## AcTlI (space group R-3m, #166)
r2SCAN shifted to the HSE06 gap + spin-orbit coupling results
computed excess of the optical onset over the energy gap: 0.23 eV
optical absorption edge at 10 μm⁻¹ (direct transitions only): 1.37 eV
α_dir(589 nm): 37 per μm
photovoltaic efficiency limit of a 0.5 μm film from direct optical transitions: 12.6 %

## InZn2Ag7Sb2 (space group Cmmm, #65)
r2SCAN meta-GGA results
unsigned quadrupole coupling constant (QCC) of In: 21.4 MHz
highest NQR transition frequency for In: 3.49 MHz
Vzz(Sb): -2.92 ×10²¹ V/m²
η of the EFG at Sb: 0.01
unsigned quadrupole coupling constant (QCC) of Sb: 38.4 MHz
highest NQR transition frequency for Sb: 11.5 MHz

## GaInS2Se (space group Cmc21, #36)
r2SCAN meta-GGA results
CBM effective mass: 0.21 mₑ

## Co8Ca3B6 (space group Fmmm, #69)
r2SCAN meta-GGA results
remark: metallic, and in good metals electrons carry most of the heat
ratio of bulk modulus to shear modulus: 1.62
compressional wave velocity: 7.47 km/s
transverse acoustic velocity: 4.35 km/s
average elastic wave velocity vm: 4.82 km/s
Debye temperature (ΘD): 647 K
theoretical minimum κL: 1.8 W/(m K)

## ZnSc2As (space group Amm2, #38)
r2SCAN meta-GGA results
real part of the dielectric constant at a wavelength of 633 nm: 5.8
absorptive part ε2 of the complex permittivity for 633 nm light: 8.6

## BiZnSr2N (001) (space group P21/m, #11), terminated by Sr over Bi, from the bulk band edges
r2SCAN+rVV10 results
surface electron affinity (EA): 1.99 eV

## TiFeBi2O6 (space group P1, #1)
r2SCAN+U results
molecular-field ordering temperature: 5.2 K
ΘCW: -6.4 K
magnon band width: 0.91 meV
max. magnon speed: 0.42 km/s

## Ba2LaAg2TaO8 (space group P4/mmm)
r2SCAN meta-GGA results
remark: metallic, and in good metals electrons carry most of the heat
ratio of bulk modulus to shear modulus: 2.16
compressional wave velocity: 5.11 km/s
transverse acoustic velocity: 2.73 km/s
average elastic wave velocity vm: 3.05 km/s
Debye temperature (ΘD): 370 K
theoretical minimum κL: 0.98 W/(m K)

## UBa2Na2O2S4 (space group P-1, #2), Mg dopant on a Na site (MgNa), at the allowed chemical potentials that minimize its formation energy
r2SCAN with HSE06 band edges results
remark: further charges may be stable
E_f(q = +1, EF = E_VBM): -0.62 eV
E_f(q = 0, EF = E_VBM): 1.09 eV

## Zn3PtPd2 (space group P4/mmm, #123)
r2SCAN meta-GGA results
free-carrier plasma energy without interband screening: 7.20 eV
lowest bare plasma energy over all polarisations: 6.40 eV
LSPR quality factor −ε′/ε″ (λ = 633 nm): 0.44
solar-weighted absorptance of an optically thick sample: 33 %
luminous transmittance T_lum for a 10 nm thin film: 35 %
width of the hyperbolic region: 0.00 eV

## Nb6RhAl (space group Pm-3), (201) surface
r2SCAN meta-GGA results
surface energy γ: 2.40 J m-2

## C18H48GeSi3Sn (space group R3, #146)
r2SCAN+rVV10 results
Vzz(Sn): 5.69 ×10²¹ V/m²
η of the EFG at Sn: 0.00
Vzz(Ge): 4.41 ×10²¹ V/m²
η of the EFG at Ge: 0.00
unsigned quadrupole coupling constant (QCC) of Ge: 20.9 MHz
highest NQR transition frequency for Ge: 3.48 MHz

## UIn3Y2Te6 (space group C2/m, #12)
r2SCAN+rVV10 results
CBM effective mass: 0.55 mₑ

## TiHfCa2N4 (space group P2/m, #10)
r2SCAN meta-GGA results
ΔE(VB1–VB2): 0.00 eV

## Zn4TeSe3 (space group R3m, #160), F dopant on a Te site (FTe)
r2SCAN+rVV10 with HSE06 band edges results
(+1/−1) defect level above the top of the valence band: 0.96 eV
(+1/−1) defect level below the bottom of the conduction band: 0.56 eV

## Cd3HgS3Se (space group P4/mmm)
TM results
remark: doubtful
extinction coefficient at 589 nm: 0.288